DFT-r2SCAN gives Fe7Pt in Im-3m a Cv (T = 50 K) of 29.6 J/(mol K), a Cv (T = 100 K) of 101.6 J/(mol K), a Cv (T = 200 K) of 164.8 J/(mol K), a Cv (T = 298 K) of 182.4 J/(mol K), a Cv (T = 600 K) of 195.2 J/(mol K) and a Cv (T = 1000 K) of 197.6 J/(mol K).

PET-OMAD-S (machine-learned potential) predicts that SiCO₄ in No. 20 has an isotropically averaged linear thermal expansion coefficient (TEC) at 300 K of 12.63 10⁻⁶/K, a mode-averaged Grüneisen parameter at T = 300 K of 0.938, a Cp (300 K) of 80.58 J/(mol K) and a standard entropy at 298.15 K of 67.98 J/(mol K).

r2SCAN+D4, harmonic, at constant volume predicts that ScOBr in R-3m has a harmonic heat capacity CV at 298 K (r2SCAN) of 63.0 J/(mol K).

r2SCAN+U gives Ca6MnO8 in Fm-3m a Cv (T = 50 K) of 22 J/(mol K), a Cv (T = 100 K) of 104 J/(mol K), a Cv (T = 200 K) of 242 J/(mol K), a Cv (T = 298 K) of 302 J/(mol K), a Cv (T = 600 K) of 354 J/(mol K) and a Cv (T = 1000 K) of 366 J/(mol K).

r2SCAN+rVV10 predicts that Co5RhSe12 in C2/m has an energy above hull (E_hull) of 80 meV per atom, an atomisation energy per atom of 3.82 eV/atom, a DOS at EF of 0.53 per eV per atom, a Sommerfeld parameter γ from the bare DOS at EF of 22.5 mJ/(mol K²) and a crystallographic density Dx of 6.71 g/cc.

DFT-r2SCAN gives SrCu₆Sb₂ (strontium copper antimonide) in No. 123 an energy above hull (E_hull) of 75 meV per atom, an atomisation energy per atom of 3.57 eV/atom, a DOS at EF of 0.32 per eV per atom, a Sommerfeld parameter γ from the bare DOS at EF of 6.84 mJ/(mol K²), a crystallographic density Dx of 7.23 g/cc and a formation energy with SOC of -0.204 eV/atom.

r2SCAN, quasi-harmonic to first order, at constant pressure, with the electrons' part, if any gives clinopyroxene magnesium metagermanate (MgGeO3) a r2SCAN isobaric heat capacity at 300 K of 90.0 J/(mol K).

r2SCAN+rVV10 predicts that Ba2ZnGaN in P21/m has an energy above hull (E_hull) of 96 meV per atom, an atomisation energy per atom of 3.28 eV/atom, a DOS at EF of 0.42 per eV per atom, a Sommerfeld parameter γ from the bare DOS at EF of 4.95 mJ/(mol K²) and a crystallographic density Dx of 5.21 g/cc.

a learned potential, harmonic, on a structure that the potential relaxed and DFT didn't predicts that HoYRu2B4 in Pmn21 has a first phononic band gap edge ratio from a machine-learned interatomic potential (upper/lower, 1 when there is no gap) of 1.77, an EZP (ML potential) of 64.6 meV per atom and a vibrational contribution to the entropy at T = 298 K (ML potential) of 163.2 J/(mol K).

PBEsol+DMFT predicts that RuPt in P4/nmm has a γ of 4.838 mJ/(mol K²).

DFT-r2SCAN predicts that MgBa₂B₆O₁₂ in No. 148 has a Cv (T = 50 K) of 57 J/(mol K), a Cv (T = 100 K) of 139 J/(mol K), a Cv (T = 200 K) of 242 J/(mol K), a Cv (T = 298 K) of 311 J/(mol K), a Cv (T = 600 K) of 426 J/(mol K) and a Cv (T = 1000 K) of 481 J/(mol K).

DFT-r2SCAN predicts that NbV₂Sb (niobium vanadium antimonide) in No. 40 has an energy above hull (E_hull) of 48 meV per atom, an atomisation energy per atom of 4.84 eV/atom, a DOS at EF of 0.40 per eV per atom, a Sommerfeld parameter γ from the bare DOS at EF of 3.80 mJ/(mol K²), a crystallographic density Dx of 8.17 g/cc and a formation energy with SOC of -0.257 eV/atom.

PET-OMat, harmonic, at constant volume, on a structure that the potential relaxed and DFT didn't gives Cu₂RuO₅ (copper ruthenium oxide) in No. 10 a harmonic phonon heat capacity at 298 K calculated with a machine-learned potential of 156.8 J/(mol K).

DFT-r2SCAN predicts that BaRu₂Al₉ intermetallic in No. 191 has an energy above hull (E_hull) of 36 meV per atom, an atomisation energy per atom of 4.39 eV/atom, a DOS at EF of 0.39 per eV per atom, a Sommerfeld parameter γ from the bare DOS at EF of 11.2 mJ/(mol K²) and a crystallographic density Dx of 4.17 g/cc.

DFT-r2SCAN predicts that LaPt₂Al₂ intermetallic in No. 139 has an energy above hull (E_hull) of 0.0 meV per atom, an atomisation energy per atom of 5.70 eV/atom, a DOS at EF of 0.62 per eV per atom, a Sommerfeld parameter γ from the bare DOS at EF of 7.35 mJ/(mol K²), a crystallographic density Dx of 9.83 g/cc and a formation energy with SOC of -1.192 eV/atom.

PBEsol+DMFT predicts that Mo₂Hf₃C₃N₂ in No. 139 has a γ of 10.42 mJ/(mol K²).